Calculated properties

Formula & Symmetry & Theory & Remark & Result \\
\hline
C2Sc2Ta & #15 & r2SCAN & - & bulk modulus B_0 149 GPa \\
Ag3P7Si & #11 & r2SCAN+SOC & The undoped crystal's own electrons and holes change the coefficient by 10 μV/K or more up to 10¹⁸ per cm³ at 600 K and up to 10¹⁹ at 900 K, and the second set's often at heavier doping and lower temperature too. Those values hang on the gap, and on giving electrons and holes the same relaxation time. r2SCAN usually makes a gap too narrow. HSE06 gives these bands a gap of 0.96 eV & intrinsic Seebeck coefficient along the direction of highest electrical conductivity at 300 K 62 uV/K; intrinsic Seebeck coefficient along the direction of highest electrical conductivity at 600 K 49 uV/K; intrinsic Seebeck coefficient along the direction of highest electrical conductivity at 900 K 58 uV/K; intrinsic thermopower along the second most conductive direction at 300 K -573 uV/K; intrinsic thermopower along the second most conductive direction at 600 K -311 uV/K; intrinsic thermopower along the second most conductive direction at 900 K -217 uV/K \\
AlY3Zn2 & #123 & r2SCAN & - & principal EFG component V_zz at the Zn site 0.59 ×10²¹ V/m²; (V_xx − V_yy)/V_zz at the Zn site 0.00; abs(C_Q) for Zn 1.73 MHz; position of the highest-frequency peak in the zinc NQR spectrum 0.518 MHz; principal EFG component V_zz at the Al site -1.03 ×10²¹ V/m²; (V_xx − V_yy)/V_zz at the Al site 0.00 \\
CaGaIrZn & #12 & r2SCAN & - & abs(C_Q) for Zn 25.8 MHz; position of the highest-frequency peak in the zinc NQR spectrum 7.42 MHz; principal EFG component V_zz at the Ga site -4.88 ×10²¹ V/m²; (V_xx − V_yy)/V_zz at the Ga site 0.58; abs(C_Q) for Ga 20.2 MHz; position of the highest-frequency peak in the gallium NQR spectrum 10.6 MHz \\